Calculated properties

Task: estimate the r²SCAN+rVV10 result for Bi1 Se3 Y1 (space group P21/m).
Answer: phonon cutoff frequency 237 cm⁻¹, highest zone-center longitudinal optical phonon frequency 237 cm⁻¹, mean vibrational frequency 120 cm⁻¹, Debye temperature from the mean lattice vibrational frequency 230 K, maximum phonon gap 0 cm⁻¹ and zero-point energy (ZPE) 22.3 meV per atom

Q: What does r²SCAN+U give for Ga2VMoO6 (space group C2/c)?
A: The phonon cutoff frequency is 821 cm⁻¹, the highest zone-center longitudinal optical phonon frequency is 811 cm⁻¹, the mean vibrational frequency is 382 cm⁻¹, the Debye temperature from the mean lattice vibrational frequency is 733 K, the maximum phonon gap is 25 cm⁻¹ and the zero-point energy (ZPE) is 71.1 meV per atom.

Q: What does r²SCAN+rVV10 give for C3H5NS2 (space group P-1)?
A: The phonon cutoff frequency is 3250 cm⁻¹, the highest zone-center longitudinal optical phonon frequency is 3250 cm⁻¹, the mean vibrational frequency is 1094 cm⁻¹, the Debye temperature from the mean lattice vibrational frequency is 2099 K, the maximum phonon gap is 1445 cm⁻¹ and the zero-point energy (ZPE) is 203.5 meV per atom.

Task: estimate the r²SCAN+rVV10 result for As1 In1 Te1 Zn1 (space group R3m).
Answer: phonon cutoff frequency 243 cm⁻¹, highest zone-center longitudinal optical phonon frequency 243 cm⁻¹, mean vibrational frequency 138 cm⁻¹, Debye temperature from the mean lattice vibrational frequency 264 K, maximum phonon gap 18 cm⁻¹ and zero-point energy (ZPE) 25.6 meV per atom

Q: What does r²SCAN+U+rVV10 give for TiOBr (titanium oxybromide) (space group Pmmn)?
A: The phonon cutoff frequency is 748 cm⁻¹, the mean vibrational frequency is 267 cm⁻¹, the Debye temperature from the mean lattice vibrational frequency is 513 K, the maximum phonon gap is 0 cm⁻¹, the zero-point energy (ZPE) is 49.7 meV per atom and the c_v at 298 K is 0.441 J/(g K).

Task: estimate the r²SCAN+U result for Mn4Ta2O9 (space group P-3c1).
Answer: phonon cutoff frequency 781 cm⁻¹, mean vibrational frequency 331 cm⁻¹, Debye temperature from the mean lattice vibrational frequency 635 K, maximum phonon gap 9 cm⁻¹, zero-point energy (ZPE) 61.6 meV per atom and c_v at 298 K 0.407 J/(g K)

Q: What does r2SCAN meta-GGA give for Ag2InBS4 (space group I-4)?
A: The phonon cutoff frequency is 625 cm⁻¹, the highest zone-center longitudinal optical phonon frequency is 621 cm⁻¹, the mean vibrational frequency is 238 cm⁻¹, the Debye temperature from the mean lattice vibrational frequency is 456 K, the maximum phonon gap is 164 cm⁻¹ and the zero-point energy (ZPE) is 44.2 meV per atom.

Task: estimate the r2SCAN meta-GGA result for Tb2Sn2O7 (terbium stannate) (space group Fd-3m).
Answer: phonon cutoff frequency 763 cm⁻¹, mean vibrational frequency 343 cm⁻¹, Debye temperature from the mean lattice vibrational frequency 658 K, maximum phonon gap 22 cm⁻¹, zero-point energy (ZPE) 63.8 meV per atom and c_v at 298 K 0.320 J/(g K)

Task: estimate the r2SCAN meta-GGA result for InAsF6 (space group R-3).
Answer: phonon cutoff frequency 715 cm⁻¹, highest zone-center longitudinal optical phonon frequency 714 cm⁻¹, mean vibrational frequency 298 cm⁻¹, Debye temperature from the mean lattice vibrational frequency 572 K, maximum phonon gap 138 cm⁻¹ and zero-point energy (ZPE) 55.4 meV per atom

Q: What does r2SCAN meta-GGA give for Nb1 P2 S8 (space group P-4n2)?
A: The phonon cutoff frequency is 659 cm⁻¹, the highest zone-center longitudinal optical phonon frequency is 655 cm⁻¹, the mean vibrational frequency is 281 cm⁻¹, the Debye temperature from the mean lattice vibrational frequency is 539 K, the maximum phonon gap is 63 cm⁻¹ and the zero-point energy (ZPE) is 52.2 meV per atom.

Q: What does r2SCAN meta-GGA give for Cu2 Nd2 O5 (space group Pbam)?
A: The phonon cutoff frequency is 715 cm⁻¹, the highest zone-center longitudinal optical phonon frequency is 715 cm⁻¹, the mean vibrational frequency is 289 cm⁻¹, the Debye temperature from the mean lattice vibrational frequency is 555 K, the maximum phonon gap is 40 cm⁻¹ and the zero-point energy (ZPE) is 53.8 meV per atom.

Task: estimate the r2SCAN meta-GGA result for Al1 F1 O3 Te1 (space group P21/c).
Answer: phonon cutoff frequency 836 cm⁻¹, highest zone-center longitudinal optical phonon frequency 836 cm⁻¹, mean vibrational frequency 395 cm⁻¹, Debye temperature from the mean lattice vibrational frequency 757 K, maximum phonon gap 0 cm⁻¹ and zero-point energy (ZPE) 73.4 meV per atom